{"formula": "Ti₄Ga₂C₃", "sg": "No. 166", "xc": "DFT (r2SCAN)", "cell volume (hexagonal axes, 27 atoms) [Å³]": 345.1}
{"formula": "La₂Ru₂Ir₂As₃P", "sg": "No. 5", "xc": "DFT (r2SCAN)", "volume of the conventional unit cell [Å³]": 382.2, "number of formula units Z": 2}
{"formula": "Hf₂MoPd", "sg": "No. 123", "xc": "hybrid DFT (HSE06)", "cell volume V (4 atoms) [Å³]": 72.73, "volume per atom [Å³]": 18.18}
{"formula": "Sc₂Au₄ZnAl", "sg": "No. 123", "xc": "DFT (r2SCAN)", "unit cell volume (8 atoms) [Å³]": 139.8}
{"formula": "AgTeS₂", "sg": "No. 31", "xc": "r²SCAN+D3(BJ)-ATM", "cell volume [Å³]": 193.7, "number of formula units Z": 2}
{"formula": "LuAg₃Br₆", "sg": "No. 10", "xc": "r²SCAN+rVV10", "cell volume V (80 atoms) [Å³]": 2232}
{"formula": "Sr₄SiIBr₃", "sg": "No. 12", "xc": "DFT (r2SCAN)", "cell volume [Å³]": 1355, "number of formula units Z": 4}
{"formula": "Y₂NiCrO₆", "sg": "No. 14", "xc": "DFT (r2SCAN)", "cell volume V [Å³]": 216.6, "number of atoms in the cell": 20}